Simulation summary

With r²SCAN+D3(BJ), we obtain for NbTi2SnS8 (niobium titanium tin sulfide) (space group C2, no. 5) a unit-cell volume of 492.9 Å³ and a number of atoms in the cell of 24. Calculations on GeO (space group P213) with DFT-HSE06 yield a unit-cell volume of 115.3 Å³ and a number of atoms in the cell of 8. Calculations on ScPtCuAl (space group F-43m) with HSEsol+SOC yield a unit-cell volume of 241.5 Å³ and a number of formula units Z of 4. Calculations on TaNbP2 (space group P3m1) with DFT-PBEsol yield a unit-cell volume of 75.02 Å³ and a number of atoms in the cell of 4.